Calculated properties

DFT (r2SCAN) run on tetragonal Ta2Ir8Si (tantalum iridium silicide) in P4/mmm finished: conventional cell volume = 163.0 Å³, number of formula units Z = 1
r²SCAN+rVV10 run on monoclinic Mo3Se4Te2 in Cm finished: conventional cell volume = 401.9 Å³, number of atoms in the cell = 18
DFT-PBEsol run on orthorhombic Co2Au5Si (cobalt gold silicide) in Pbam finished: conventional cell volume (16 atoms) = 245.2 Å³, volume per atom = 15.33 Å³
DFT-PBEsol run on NbW2Al6 in C222 finished: conventional cell volume = 280.3 Å³, number of atoms in the cell = 18
DFT-PBEsol run on ScB3N4 in P-43m finished: conventional cell volume = 61.79 Å³, number of formula units Z = 1
DFT (LDA) run on hexagonal U2Fe3Si (uranium iron silicide) in P6_3/mmc finished: conventional cell volume = 159.6 Å³, number of formula units Z = 2, volume per atom = 13.30 Å³
MACE-MPA-0 (machine-learned potential) run on tetragonal intermetallic Ni9AuSn2 in P4/mmm finished: conventional cell volume = 154.2 Å³, number of formula units Z = 1
DFT (r2SCAN) run on monoclinic intermetallic Ti3TaNb in C2/m finished: conventional cell volume = 351.2 Å³, number of formula units Z = 4
DFT-PBEsol run on orthorhombic Ag2PbS3 (silver lead sulfide) in Cmc2_1 finished: conventional cell volume = 589.1 Å³, number of formula units Z = 4
DFT (r2SCAN) run on orthorhombic intermetallic TiMo3 in Immm finished: conventional cell volume (Z = 2) = 125.0 Å³
rSCAN run on PbFeO3 in Pm-3m finished: conventional cell volume = 56.83 Å³, number of atoms in the cell = 5
PBE+U run on NiO in P42/mmc finished: conventional cell volume = 39.29 Å³, number of atoms in the cell = 4
DFT (r2SCAN) run on monoclinic Sc4Nb2Ga3N3 (scandium niobium gallium nitride) in C2/c finished: conventional cell volume = 724.3 Å³, number of formula units Z = 4, volume per atom = 15.09 Å³
r²SCAN+rVV10 run on triclinic MgZnB2O5 in P-1 finished: conventional cell volume = 169.9 Å³, number of atoms in the cell = 18, volume per atom = 9.440 Å³
r²SCAN+SOC run on tetragonal intermetallic Sc2AuIn in P4/mmm finished: conventional cell volume (Z = 1) = 83.36 Å³
HSEsol run on MgTiS2Cl2 in P-3m1 finished: conventional cell volume (Z = 1) = 129.5 Å³, volume per atom = 21.58 Å³
DFT (r2SCAN) run on tetragonal intermetallic GdCd2Sn in P4/mmm finished: conventional cell volume (Z = 1) = 96.56 Å³
BEEF-vdW run on trigonal intermetallic BaZn2Bi2 in P-3m1 finished: conventional cell volume = 165.9 Å³, number of atoms in the cell = 5
DFT (r2SCAN) run on hexagonal CsBaF3 (cesium barium fluoride) in P6_3/mmc finished: conventional cell volume (10 atoms) = 279.7 Å³
DFT (LDA) run on Nb4Si3GeSe4 in I-42m finished: conventional cell volume = 428.0 Å³, number of formula units Z = 2
DFT (r2SCAN) run on tetragonal intermetallic YTiIr2 in P4/mmm finished: conventional cell volume (Z = 1) = 69.01 Å³, volume per atom = 17.25 Å³
hybrid DFT (HSE06) run on rhombohedral Y2PTe in R-3m finished: conventional cell volume (hexagonal axes, Z = 3) = 307.7 Å³, volume per atom = 25.64 Å³
r²SCAN+U run on rhombohedral FeGa(BO3)2 in R-3 finished: conventional cell volume (hexagonal axes, 30 atoms) = 264.3 Å³
hybrid DFT (HSE06) run on monoclinic intermetallic TaAu5 in C2/m finished: conventional cell volume (12 atoms) = 211.3 Å³
TPSSh run on cubic Ba2RuH6 (barium ruthenium hydride) in Fm-3m finished: conventional cell volume = 507.9 Å³, number of formula units Z = 4
r²SCAN+rVV10 run on trigonal SrBeSbH in P3m1 finished: conventional cell volume = 76.18 Å³, number of atoms in the cell = 4
DFT (r2SCAN) run on Si3Ge4 in C2/m finished: conventional cell volume (Z = 4) = 602.1 Å³
PET-OMat-S (machine-learned potential) run on tetragonal intermetallic Zr3RuZn2 in P4/mmm finished: conventional cell volume = 109.6 Å³, number of atoms in the cell = 6, volume per atom = 18.26 Å³
r²SCAN+U run on Lu3Mn5O14 in R-3m finished: conventional cell volume (hexagonal axes, Z = 3) = 690.4 Å³
r²SCAN+D3(BJ) run on trigonal Sn4S3Se4Te in P3m1 finished: conventional cell volume = 308.7 Å³, number of formula units Z = 1
r²SCAN+D4 run on NaCl-type TmAs finished: conventional cell volume = 185.2 Å³, number of formula units Z = 4
DFT (r2SCAN) run on monoclinic Ga2S2Te in Cc finished: conventional cell volume (20 atoms) = 521.6 Å³